Q: What does DFT-r2SCAN give for SrSn₄P₆O₂₄ (R3̄)?
A: The mean Bader basin volume (Sr) is 17.8 Å³, the mean Bader basin volume (Sn) is 9.5 Å³, the mean Bader basin volume (P) is 2.7 Å³ and the mean Bader basin volume (O) is 15.8 Å³.

Q: What does DFT-r2SCAN give for AuPd₃Ca₂Sb₄ (P4̄m2)?
A: The electrons per atom (filled shells, Sb 5p) is 3.7 and the band centre from the Fermi level (filled shells, Sb 5p) is -3.50 eV.

Task: estimate the DFT-r2SCAN result for Ga₂RuNi₉ (P4/mmm).
Answer: mean Bader charge (Ni) -0.09 e, mean Bader charge (Ru) -0.03 e and mean Bader charge (Ga) 0.43 e

Q: What does r2SCAN+U shifted to the HSE06 gap give for TaMnSr₂O₆ (I4/mmm)?
A: The refractive index at 589 nm (across c) is 2.17 and the refractive index at 589 nm (along c) is 2.01.

Q: What does DFT-PBEsol give for Mn₂DyGeSi (I4mm)?
A: The formation energy is -0.6 eV per atom.

Task: estimate the PBEsol+SOC result for TaBAsO (P4/nmm) (on the lattice of VBAsO).
Answer: density of states within about 0.2 eV of the Fermi level 0.674 states/eV per atom

Task: estimate the r2SCAN+rVV10 result for NiBa (P6₃/mmc).
Answer: mean Bader basin volume (Ba) 42.6 Å³ and mean Bader basin volume (Ni) 20.4 Å³

Q: What does r2SCAN+rVV10 with HSE06 band edges give for the LiBr(110)/KNdTe₂(101̄4) heterojunction (remark: 4f levels left out)?
A: The valence offset (film less substrate) is -2.74 eV and the conduction offset (film less substrate) is 1.81 eV.

Task: estimate the DFT-r2SCAN result for K3VO2S2 (P21/c).
Answer: hole mass (along b) 8.7 m_e, hole mass (at 15° from the normal to the bc plane) 13 m_e and hole mass (at 15° from c) 18 m_e

Q: What does r2SCAN+rVV10 give for InCo (Pm3̄m)?
A: The magnetic moment is 0.4 μB per atom.

Task: estimate the DFT-r2SCAN result for MnCu₂SiSe₄ (Pmn2₁).
Answer: elastic constant (C44) 21.6 GPa, elastic constant (C55) 21.6 GPa and elastic constant (C66) 22.7 GPa

Q: What does DFT-r2SCAN give for TiCoRhGe (F-43m)?
A: The formation energy is -0.6 eV per atom.

Task: estimate the DFT-r2SCAN result for Ca2NF (I41/amd).
Answer: electron mass (in the ab plane) 0.47 m_e and electron mass (along c) 0.31 m_e

Q: What does DFT-r2SCAN give for Nb₄Ta₅Ti (P4/mmm)?
A: The magnetic moment is 0.0 μB per atom.

Task: estimate the r2SCAN+rVV10 result for ZrIn₃Sc₃Se₈ (R3̄m).
Answer: field gradient Vzz (Sc) -0.50 ×10²¹ V/m², field gradient's asymmetry (Sc) 0.90, quadrupole coupling size (Sc) 2.64 MHz, highest NQR line (Sc) 0.517 MHz and field gradient Vzz (In) -2.98 ×10²¹ V/m²

Q: What does r2SCAN+rVV10 give for AgAlSnSe4 (I-4) (at 600 K)?
A: The lattice thermal conductivity within one 100 nm grain (a) is 0.66 W/(m K), the lattice thermal conductivity within one 100 nm grain (b) is 0.66 W/(m K) and the lattice thermal conductivity within one 100 nm grain (c) is 0.76 W/(m K).

Task: estimate the DFT-r2SCAN result for a Bi substitutional on Mo in MoWS₂Te₂ (R3m) (1 in 4) (remark: doubtful: it includes the strain energy of another functional's geometry).
Answer: substitution energy 4.4 eV

Q: What does DFT-HSE06 give for Sn₄NiPd (P4/mmm) (+2.25% uniaxial strain along [001])?
A: The density of states within about 0.2 eV of the Fermi level is 0.308 states/eV per atom.

Q: What does DFT-r2SCAN give for BeCdSe₂ (Pna2₁) (at 600 K)?
A: The frequency below which heat is carried (50%) is 30 cm-1 and the frequency below which heat is carried (90%) is 78 cm-1.

Task: estimate the r2SCAN with HSE06 band edges result for Tc₃Mo deposited on ZrO₂ (remark: a learned potential made the glass; doubtful).
Answer: hole barrier 3.76 eV

Task: estimate the DFT-r2SCAN result for NbPd2Ag (P4/mmm).
Answer: width of hyperbolic range 0.00 eV and mean interband ε2 from 800 to 2500 nm 37

Q: What does DFT-r2SCAN give for the (100) surface plane of V₄SnO₁₂ (C2) (outermost layer 2 O (out of 3 O), subsurface O, O, V, V, O (out of 3 O) and O, from the bulk band edges)?
A: The surface ionization energy is 9.6 eV.

Task: estimate the DFT-r2SCAN result for Sr4N2HBr (R-3m).
Answer: isochoric specific heat at 298 K 0.380 J/(g K)

Q: What does DFT-r2SCAN give for ZnSc₄GeC₂ (P6̄m2)?
A: The resistivity times mean free path along worst axis is 289 ×10⁻¹⁶ Ω m² and the spin polarisation of current is -11 %.